Simulation summary

fcc Cu (111)/antifluorite Na2Te (111) was studied in r2SCAN+rVV10 with HSE06 band edges (remark: this method failed a lab check: a barrier's change between two metals on one substrate), where its n-SBH equals 0.449 eV and its p-SBH equals 2.27 eV.
Fm-3m Cu(110) on P-4m2 InGaAs2(100) [zincblende (110)] was studied in r2SCAN+rVV10 with HSE06 band edges (remark: this method failed a lab check: a barrier's change between two metals on one substrate), where its n-SBH equals 0.11 eV and its p-SBH equals 0.45 eV.
Within r2SCAN+rVV10 with HSE06 band edges, body-centered tetragonal In (001)/cubic K2Se (111) (remark: this method failed a lab check: a barrier's change between two metals on one substrate) is found to have an n-SBH of 0.59 eV and a p-SBH of 2.37 eV.
Within r2SCAN+rVV10 with HSE06 band edges, Pm-3m ScPt(111) on P-3m1 ThCu2P2(0001) (remark: this method failed a lab check: a barrier's change between two metals on one substrate) is found to have an n-SBH of -0.02 eV and a p-SBH of 0.37 eV.